With HSE06 + spin-orbit coupling, we obtain for the Ga₀.₀₆₂₅Al₀.₉₃₇₅As/AlP₀.₇₅As₀.₂₅ heterojunction on a (001) GaAs substrate a conduction band lineup (AlP0.75As0.25 measured from Ga0.0625Al0.9375As) of -0.384 eV, a valence band lineup (Ga0.0625Al0.9375As measured from AlP0.75As0.25) of 0.285 eV, a calculated band gap of Ga0.0625Al0.9375As of 1.968 eV and a calculated band gap of AlP0.75As0.25 of 1.870 eV.
With HSE06 + spin-orbit coupling, we obtain for the Ga₀.₆₂₅Al₀.₃₇₅Sb/AlSb heterojunction on a (001) GaSb substrate a conduction band lineup (AlSb measured from Ga0.625Al0.375Sb) of 0.115 eV, a valence band lineup (Ga0.625Al0.375Sb measured from AlSb) of 0.283 eV, a calculated band gap of Ga0.625Al0.375Sb of 1.058 eV and a calculated band gap of AlSb of 1.456 eV.
With HSE06 + spin-orbit coupling, we obtain for the InP/GaSb₀.₂₅As₀.₇₅ heterojunction on a (001) InP substrate a conduction band lineup (GaSb0.25As0.75 measured from InP) of -0.055 eV, a valence band lineup (InP measured from GaSb0.25As0.75) of -0.729 eV, a calculated band gap of InP of 1.384 eV and a calculated band gap of GaSb0.25As0.75 of 0.600 eV.
With HSE06 + spin-orbit coupling, we obtain for the Al₀.₂₅Ga₀.₇₅As₀.₈₇₅P₀.₁₂₅/AlAs heterojunction on a (001) GaAs substrate a conduction band lineup (AlAs measured from Al₀.₂₅Ga₀.₇₅As₀.₈₇₅P₀.₁₂₅) of -0.143 eV, a valence band lineup (Al₀.₂₅Ga₀.₇₅As₀.₈₇₅P₀.₁₂₅ measured from AlAs) of 0.398 eV, a calculated band gap of Al₀.₂₅Ga₀.₇₅As₀.₈₇₅P₀.₁₂₅ of 1.717 eV and a calculated band gap of AlAs of 1.971 eV.
With HSE06 + spin-orbit coupling, we obtain for Zn0.0625Cd0.9375S0.0625Se0.9375/In0.1875Ga0.8125Sb on AlSb(110) (remark: this method failed a lab check: barrier for electrons) a conduction band lineup (In₀.₁₈₇₅Ga₀.₈₁₂₅Sb measured from Zn₀.₀₆₂₅Cd₀.₉₃₇₅S₀.₀₆₂₅Se₀.₉₃₇₅) of 0.530 eV.
Calculations on the KNbO₃/LaSc₀.₅Ga₀.₅O₃ heterojunction on a (001) SrTiO₃ substrate with a dielectric-dependent hybrid + spin-orbit coupling (remark: this method failed a lab check: barrier for electrons) yield a conduction band lineup (LaSc0.5Ga0.5O3 measured from KNbO3) of 3.745 eV.
Calculations on the Ga₀.₉₃₇₅Al₀.₀₆₂₅N/In₀.₁₈₇₅Al₀.₅Ga₀.₃₁₂₅N heterojunction on a (101̄0) GaN substrate with HSE06 + spin-orbit coupling yield a conduction band lineup (In0.1875Al0.5Ga0.3125N measured from Ga0.9375Al0.0625N) of -0.0512 eV, a calculated band gap of Ga0.9375Al0.0625N of 3.32 eV and a calculated band gap of In₀.₁₈₇₅Al₀.₅Ga₀.₃₁₂₅N of 3.41 eV.
With a dielectric-dependent hybrid + spin-orbit coupling, we obtain for the KTaO₃/AgNbO₃ heterojunction on a (001) AgNbO₃ substrate (remark: this method failed a lab check: barrier for electrons) a conduction band lineup (AgNbO₃ measured from KTaO₃) of -0.574 eV.